Calculated properties

formula	symmetry	method	net magnetic moment μ [μB/atom]
hexagonal CrVS3	P6_322, no. 182	DFT-r2SCAN	0.4
tetragonal Fe7RhN	P4/mmm, no. 123	DFT-r2SCAN	2.4
trigonal Hf5Cd2Sn3B6	P3m1, no. 156	DFT-r2SCAN	0.0
orthorhombic MgMnCl4	Fdd2, no. 43	r2SCAN+U+rVV10	0.0
cubic LiCaAuSn	F-43m, no. 216	DFT-r2SCAN	0.0
monoclinic CrCoSn2	P2/m, no. 10	DFT-r2SCAN	0.9
trigonal In2GeSiO6	P312, no. 149	DFT-HSE06	0.0
orthorhombic K2Pb2TeSe2	I2_12_12_1, no. 24	r2SCAN+rVV10	0.0
orthorhombic Li5Mn6N6	Pmm2, no. 25	DFT-r2SCAN	0.0
tetragonal LiMnP	P4_222, no. 93	r2SCAN+rVV10	0.0
ZnInAlS4	I-4	r2SCAN+rVV10	0.0
tetragonal BaIrN	P4/mmm, no. 123	PBE+D3	0.0
V4O5F	C2	r2SCAN+U	0.0
rhombohedral ScTi2B2O2	R-3m, no. 166	r2SCAN+rVV10	0.0
Tl2MoO4	P-1	r2SCAN+rVV10	0.0
orthorhombic gadolinium oxyhydroxide	Pca2_1, no. 29	r2SCAN+rVV10	0.0